DFT results

We ran r²SCAN on DyRh4In3 [P4/mmm] and found that its density is 11.11 g/cm³, its energy above competing phases is 23 meV/atom and its states at Fermi level is 0.25 per eV per atom.

We ran r2SCAN+U on CuCrO2 [P63/mmc] and found that its density is 5.62 g/cm³ and its energy above competing phases is -53 meV/atom.

When Sc2B3H [Cmcm] is calculated with r²SCAN, the density is 3.47 g/cm³, the energy above competing phases is 84 meV/atom, the cohesive energy is 5.61 eV/atom and the states at Fermi level is 0.22 per eV per atom.

When europium beryllium germanide (EuBe$_2$Ge$_2$) [#129] is calculated with r²SCAN, the density is 6.44 g/cm³, the cohesive energy is 3.88 eV/atom and the states at Fermi level is 0.29 per eV per atom.

We ran r²SCAN on lanthanum palladium bismuth antimonide (LaPd$_2$BiSb) [#129] and found that its density is 9.47 g/cm³, its energy above competing phases is 20 meV/atom, its cohesive energy is 4.25 eV/atom and its states at Fermi level is 0.49 per eV per atom.

We ran r²SCAN on the Ti-Nb-Mo-Sn compound TiNb$_4$MoSn$_2$ [#115] and found that its density is 8.64 g/cm³, its cohesive energy is 5.54 eV/atom and its states at Fermi level is 1.29 per eV per atom.

We ran LDA on Na$_6$Si$_2$O$_7$ [#1] and found that its density is 2.78 g/cm³.

We ran r²SCAN on wurtzite-kesterite Cu$_2$ZnSnS$_4$ and found that its density is 4.60 g/cm³, its energy above competing phases is 9 meV/atom and its cohesive energy is 3.59 eV/atom. Experiment gives Cu2ZnSnS4 (tetragonal, I-4) a density of 4.49 g/cm³.